DFT results

formula & space group & theory & remark & result \\
\hline
MgZn$_{4}$Se$_{5}$ & No. 82 & DFT (r2SCAN) & - & conventional cell volume 468.2 Å³; number of formula units Z 2 \\
NaLiMgS$_{2}$ & No. 156 & PET-MAD-S 1.6 (machine-learned potential) & - & conventional cell volume (5 atoms) 97.36 Å³ \\
wurtzite lanthanum nitride & - & optB88-vdW & - & conventional cell volume (4 atoms) 87.37 Å³; volume per atom 21.84 Å³ \\
Mg8Si3Ge & Pm-3m & PET-OMAD-S (machine-learned potential) & - & conventional cell volume 253.8 Å³; number of formula units Z 1; volume per atom 21.15 Å³ \\
ThSbTe & P4/nmm & r2SCAN+rVV10 & - & conventional cell volume 179.0 Å³; number of atoms in the cell 6; volume per atom 29.83 Å³ \\
AlPbO$_{3}$ & No. 162 & DFT (PBEsol) & - & conventional cell volume 149.9 Å³; number of formula units Z 2 \\
LiBSe$_{3}$ & No. 2 & DFT (r2SCAN) & - & conventional cell volume (Z = 2) 234.7 Å³ \\
Mg$_{2}$HfTiN$_{4}$ & No. 10 & r2SCAN+rVV10 & - & conventional cell volume (8 atoms) 83.60 Å³ \\
MgCd$_{4}$SSe$_{4}$ & No. 160 & hybrid DFT (HSE06) & - & conventional cell volume (hexagonal axes) 832.1 Å³; number of formula units Z 3 \\
Ca$_{2}$Cu$_{4}$As$_{3}$P & No. 115 & DFT (r2SCAN) & - & conventional cell volume 171.5 Å³; number of atoms in the cell 10 \\
MnTi$_{5}$(PO$_{4}$)$_{6}$ & No. 1 & r2SCAN+U & - & conventional cell volume (Z = 1) 444.6 Å³ \\
Sr$_{2}$ZrTiO$_{6}$ & No. 225 & DFT (PBEsol) & - & conventional cell volume (40 atoms) 515.4 Å³; volume per atom 12.89 Å³ \\
HfWO4 & Pc & PET-OMat-S (machine-learned potential) & - & conventional cell volume 142.7 Å³; number of atoms in the cell 12; volume per atom 11.89 Å³ \\
V$_{5}$W$_{4}$Ru & No. 123 & DFT (r2SCAN) & - & conventional cell volume (10 atoms) 142.1 Å³ \\
AlBNAs & No. 187 & MACE-MPA-0+D3(BJ) (machine-learned potential) & doubtful: it relaxed to a cell whose proportions differ from the given one's by over 8% & conventional cell volume 56.24 Å³; number of formula units Z 1 \\
AgCuIn$_{2}$Bi$_{2}$ & No. 22 & PET-MAD-S 1.6 (machine-learned potential) & - & conventional cell volume 566.8 Å³; number of atoms in the cell 24; volume per atom 23.62 Å³ \\
Li$_{3}$Pb & No. 225 & DFT (PBE) & - & conventional cell volume (16 atoms) 300.7 Å³ \\
RuZnCd$_{5}$ & No. 71 & DFT (r2SCAN) & - & conventional cell volume (Z = 2) 275.8 Å³ \\
hexagonal Ti$_{3}$Sn & - & hybrid DFT (HSE06) & - & conventional cell volume 141.0 Å³; number of atoms in the cell 8 \\
CdHfO$_{3}$ (cadmium hafnate) & No. 221 & DFT (PBEsol) & - & conventional cell volume 66.93 Å³; number of formula units Z 1 \\
MgInAlSe2S2 & C2 & DFT (r2SCAN) & - & conventional cell volume 360.3 Å³; number of atoms in the cell 14 \\
Rb2WCl6 & Fm-3m & DFT (PBE) & - & conventional cell volume 1084 Å³; number of atoms in the cell 36 \\
BeNa$_{2}$SnS$_{4}$ & No. 82 & DFT (r2SCAN) & - & conventional cell volume (16 atoms) 359.7 Å³ \\
V$_{2}$Si$_{5}$C$_{7}$ & No. 160 & PET-OMat-S (machine-learned potential) & - & conventional cell volume (hexagonal axes) 454.7 Å³; number of atoms in the cell 42 \\